DFT results

LaInSi$_2$ in P$\bar{3}$m1, biaxially strained by -4.5% in the (11$\bar{2}$0) plane / DFT (PBEsol) / minimum optical phonon frequency ω$_{min}$ at the Γ point (imaginary modes negative): 63.23 1/cm